DFT results

orthorhombic CaCl$_{2}$ (Pnnm)
functional: r2SCAN
total magnetic moment per formula unit: 0.00 μB